{"compound": "monolayer HfSe₃ stacked on monolayer WTeSe", "method": "r2SCAN+rVV10", "adhesion energy [meV/Å^2]": 17.32, "interfacial distance [Å]": 3.518, "dipole-induced potential step at the interface [eV]": -0.015}
{"compound": "HfSe2 on GaSe", "method": "r2SCAN+rVV10", "adhesion energy [meV/Å^2]": 12.94, "interfacial distance [Å]": 3.51, "dipole-induced potential step at the interface [eV]": 0.071}
{"compound": "monolayer ZrSeS stacked on monolayer MgAl₂Se₄", "method": "r2SCAN+rVV10", "remark": "unreliable, as it has next to no gap", "adhesion energy [meV/Å^2]": 12.3, "interfacial distance [Å]": 3.51, "dipole-induced potential step at the interface [eV]": 0.194}
{"compound": "monolayer PtTeS stacked on monolayer MoSTe", "method": "r2SCAN+rVV10", "remark": "unreliable, as it has next to no gap", "adhesion energy [meV/Å^2]": 18.9, "interfacial distance [Å]": 3.50}
{"compound": "monolayer ZrNCl stacked on monolayer WSi₂N₄", "method": "r2SCAN+rVV10", "adhesion energy [meV/Å^2]": 17.3, "interfacial distance [Å]": 3.25, "dipole-induced potential step at the interface [eV]": -0.00844}
{"compound": "monolayer HfNI stacked on monolayer In2Se3-tet", "method": "r2SCAN+rVV10", "adhesion energy [meV/Å^2]": 13.5, "interfacial distance [Å]": 3.67, "dipole-induced potential step at the interface [eV]": -0.0740}
{"compound": "monolayer Mo₀.₅W₀.₅S₂ stacked on monolayer PtSe₂", "method": "r2SCAN+rVV10", "adhesion energy [meV/Å^2]": 15.95, "interfacial distance [Å]": 3.412, "dipole-induced potential step at the interface [eV]": 0.034}
{"compound": "monolayer WSi₂N₄ stacked on monolayer BiTeCl", "method": "r2SCAN+rVV10", "remark": "unreliable, as it has next to no gap", "adhesion energy [meV/Å^2]": 13.71, "interfacial distance [Å]": 3.232}
{"compound": "monolayer MoSTe stacked on monolayer MoSeS", "method": "r2SCAN+rVV10", "adhesion energy [meV/Å^2]": 18.11, "interfacial distance [Å]": 3.627, "dipole-induced potential step at the interface [eV]": -0.179}
{"compound": "monolayer SnS₂ stacked on monolayer Bi₂Te₃", "method": "r2SCAN+rVV10", "adhesion energy [meV/Å^2]": 13.2, "interfacial distance [Å]": 3.42, "dipole-induced potential step at the interface [eV]": 0.128}
{"compound": "monolayer MoSeTe stacked on monolayer CdI₂", "method": "r2SCAN+rVV10", "adhesion energy [meV/Å^2]": 12.58, "interfacial distance [Å]": 3.898, "dipole-induced potential step at the interface [eV]": 0.043}
{"compound": "monolayer BiI₃ stacked on monolayer In2Se3-tet", "method": "r2SCAN+rVV10", "adhesion energy [meV/Å^2]": 10.13, "interfacial distance [Å]": 3.653, "dipole-induced potential step at the interface [eV]": -0.02}